r2SCAN+rVV10 predicts that a (0001)-oriented ilmenite-type ZnTiO<sub>3</sub> surface has a surface ionization potential (semilocal DFT) of 6.58 eV and a surface semi-local DFT electron affinity (EA) of 3.11 eV. r2SCAN+rVV10 predicts that the (11-20) surface of Pb3Mg4TiO12 in R3 has a surface ionization potential (semilocal DFT) of 7.62 eV and a surface semi-local DFT electron affinity (EA) of 5.63 eV.